{"formula": "trigonal Zr2PdCu3Al2", "sg": "P3m1", "xc": "r²SCAN", "ε″ (interband, 3 eV)": 17, "ε″ (interband, 5 eV)": 9.8}
{"formula": "orthorhombic PaIrS4", "sg": "Cccm", "xc": "r²SCAN", "EFG tensor eigenvalue Vzz for Pa [×10²¹ V/m²]": -11.0}
{"formula": "Ca2ScOsO6", "sg": "P21/c", "case": "(11-3) surface", "xc": "r²SCAN", "E_surf [J/m2]": 1.6}
{"formula": "Sr2Ga3Si", "sg": "P-6m2", "xc": "r²SCAN", "Drude plasma frequency [eV]": 3.52, "rms electron group velocity at EF [×10⁵ m/s]": 5.66, "ρ·λ [×10⁻¹⁶ Ω m²]": 23.7, "smallest principal plasma frequency [eV]": 1.59, "max. plasma freq. [eV]": 4.16, "ρ0λ along the best axis [×10⁻¹⁶ Ω m²]": 17.3}
{"formula": "tetragonal CsCd4As3", "sg": "P4/mmm", "case": "at 300 K", "xc": "r²SCAN+rVV10", "κL along a in a single 100 nm grain [W/m·K]": 1.1, "grain-interior phonon thermal conductivity parallel to b at 100 nm grain size [W/m·K]": 1.1, "grain-interior phonon thermal conductivity parallel to c at 100 nm grain size [W/m·K]": 0.41}
{"formula": "monoclinic C5H9N5S", "sg": "P21/c", "xc": "r²SCAN+rVV10", "computed band gap [eV]": 3.6}
{"formula": "tetragonal EuCd11", "sg": "I41/amd", "xc": "r²SCAN", "average Bader volume of Eu [Å³]": 24.4, "average Bader volume of Cd [Å³]": 22.7}
{"formula": "trigonal SrScZn2Ga2", "sg": "P-3m1", "xc": "GGA-PBEsol", "B0 [GPa]": 62}